Calculated properties

Crystal, Space group, System, Method, Result
VGaInF₆, #149, -, GW (G0W0@r2SCAN), calculated band gap E_g 4.3 eV
Al₄Ga₃Ba₂Ge, #115, -, r²SCAN, mean atoms-in-molecules (AIM) charge on Ba 1.19 e; mean atoms-in-molecules (AIM) charge on Ga -1.43 e; mean atoms-in-molecules (AIM) charge on Al 0.85 e; mean atoms-in-molecules (AIM) charge on Ge -1.48 e
UNaF₆, #225, -, r2SCAN+U, net spin moment 0.1 μB/atom
RhLiS₄, #14, T/K = 300, r²SCAN, lattice contribution to the thermal conductivity along a within one grain of size 100 nm 8.8 W/(m·K); lattice contribution to the thermal conductivity along b within one grain of size 100 nm 9.0 W/(m·K); intragranular κ_lat along the c axis (grain size 100 nm) 9.3 W/(m·K)
IrHfLiSi, #216, -, TPSS, heat of formation -0.8 eV per atom
Ba2GeSe2S2, P21/m, -, r2SCAN+rVV10, energy above hull (E_hull) 0.0 meV per atom; cohesive energy of the solid 4.55 eV per atom; density 4.66 g/cc
Ga₃AuSc₂, #25, -, r²SCAN, bulk modulus under hydrostatic loading 94.2 GPa
MgScCu3Ag, R3m, -, GGA-PBEsol, heat of formation -0.2 eV per atom